DFT results

| Formula | Symmetry | Method | Result |
|---|---|---|---|
| rhombohedral CuIr₃ | R3̄m | r2SCAN meta-GGA | conventional cell volume (hexagonal axes, 12 atoms) 164.0 Å³ |
| cubic CrV₃ | Fm3̄m | AM05 | conventional cell volume 198.0 Å³; number of atoms in the cell 16 |
| NbWTiC3 | Cm | DFT (PBEsol) | conventional cell volume 128.7 Å³; number of formula units Z 2 |
| trigonal Hg₄Mg₂Se₅Te | P3m1 | SG4 | conventional cell volume (Z = 1) 347.7 Å³ |
| monoclinic Ba₂La₂O₅ | P2₁/c | DFT (PBEsol) | conventional cell volume 317.0 Å³; number of formula units Z 2 |
| trigonal Al₂N₃Y | P3̄m1 | WC | conventional cell volume (6 atoms) 61.80 Å³ |
| tetragonal Al₄EuRhSi₂ | P4/mmm | DFT (PBEsol) | conventional cell volume 140.6 Å³; number of formula units Z 1 |
| monoclinic AsS₂SnY₄ | P2/m | HSE03 | conventional cell volume 193.8 Å³; number of formula units Z 1 |
| cubic LaPdSb | F4̄3m | PET-OMat-S (machine-learned potential) | conventional cell volume (12 atoms) 321.8 Å³; volume per atom 26.82 Å³ |
| tetragonal rubidium tetrafluoroferrate(III) | P4/mmm | PET-OMat-S (machine-learned potential) | conventional cell volume 102.1 Å³; number of atoms in the cell 6 |
| orthorhombic Fe₅O₈ | Cmc2₁ | r2SCAN meta-GGA | conventional cell volume 545.5 Å³; number of atoms in the cell 52 |
| bcc sodium | - | r2SCAN meta-GGA | conventional cell volume 74.99 Å³; number of atoms in the cell 2; volume per atom 37.50 Å³ |